Simulation summary

Ag3GeI2F6 (space group C2/m, no. 12) by r²SCAN -> cell volume V (Z = 2) 451.9 Å³, volume per atom 18.83 Å³
VCuLi2S4 (space group P222, no. 16) by r²SCAN -> cell volume V (8 atoms) 181.3 Å³
Sc2O2Te (space group I4/mmm, no. 139) by r²SCAN -> cell volume V 162.3 Å³, number of formula units Z 2, volume per atom 16.23 Å³
Al4Th3 (space group Immm, no. 71) by r2SCAN+rVV10 -> cell volume V (Z = 2) 355.5 Å³
rock-salt KBr (space group Fm-3m) by SevenNet-0 (machine-learned potential) -> cell volume V (Z = 4) 307.0 Å³, volume per atom 38.38 Å³
Ta3N (space group Immm, no. 71) by rev-vdW-DF2 -> cell volume V 117.6 Å³, number of atoms in the cell 8
AlGaIn4NP5 (space group Cm, no. 8) by GGA-PBEsol -> cell volume V (24 atoms) 524.9 Å³
stannite Cu2ZnSiS4 (space group I-42m) by WC -> cell volume V (Z = 2) 282.8 Å³
Zr4Fe2IrRh (space group P4/mmm) by GGA-PBEsol -> cell volume V 132.3 Å³, number of formula units Z 1
AlGa6Y (space group P4/mmm, no. 123) by r²SCAN -> cell volume V 146.9 Å³, number of formula units Z 1, volume per atom 18.36 Å³
Sn4MgS5 (space group R-3m) by MACE-MPA-0 (machine-learned potential) -> cell volume V (hexagonal axes, Z = 3) 712.6 Å³
MnMgPr2O6 (space group R-3, no. 148) by r2SCAN+U -> cell volume V (hexagonal axes, 30 atoms) 344.7 Å³